First-principles data

Within r2SCAN, orthorhombic GdZn2 [Imma, no. 74] is found to have a magnetic moment of 2.6 μB per atom.
Within r2SCAN, Cr4Ru [I4/m] (-2% biaxial strain in the (001) plane) is found to have an average volume per atom of 12 Å³/atom.
Within r2SCAN, trigonal Ti9C7 [P-31m, no. 162] is found to have an average volume per atom of 11 Å³/atom.
CaSc3Pd4 [P4/mmm] was studied in r2SCAN, where its density of states at the Fermi level equals 0.55 per eV per atom.
A (110) slab of cubic Sr2Ir [Fm-3m, no. 225] (7.6 Å film) was studied in v2-sregTM, where its computed band gap Eg equals 0.0 eV.
Within HSE06, cubic CaCu3Fe2Sb2O12 [Pn-3, no. 201] is found to have a computed band gap Eg of 3.2 eV.
CsNp2O7 [Pm] was studied in r2SCAN+U, where its E above hull equals 55 meV per atom and its ρ equals 6.84 g/cc.
Within r2SCAN, hexagonal Hf3PdAu2Al3 [P-62m, no. 189] is found to have a K0 of 156 GPa.
rhombohedral Y6OsO12 [R-3, no. 148] was studied in r2SCAN, where its DOS effective mass md* of the conduction band equals 5.3 m0, its CB effective density of states at 300 K equals 3e+20 cm^-3, its energy of the next same-spin conduction band above the lowest conduction band equals 0.59 eV, its density of states effective mass of holes equals 16 m0, its effective density of states for holes at T = 300 K equals 1.5e+21 cm^-3 and its ΔE to next VB (same spin) equals 0.08 eV.
orthorhombic Bi2Au4O5 [Pnna, no. 52] was studied in r2SCAN, where its ρ equals 11.47 g/cc, its signed distance to the hull of all other phases (positive above) equals 127 meV per atom and its energy of cohesion equals 3.49 eV per atom.
Within r2SCAN, Si(110) covered by ScRh is found to have an areal energy density of the interface of 0.23 J/m².
rhombohedral BaAl2TiO6 [R3, no. 146] (R3 order with 33% unlike pairs) was studied in HSE06, where its average volume per atom equals 14 Å³/atom.